Simulation summary

monoclinic potassium lanthanum titanium oxide (KLaTi2O6) (C2/m), ε_[010] = -2%, uniaxial
functional: r2SCAN meta-GGA
first-shell Ti bond distance (max.): 1.953 Å
average lateral strain: 0.447 %

TiSiO4 (Pmmm)
functional: GGA-PBEsol
first-shell Ti bond distance (max.): 1.994 Å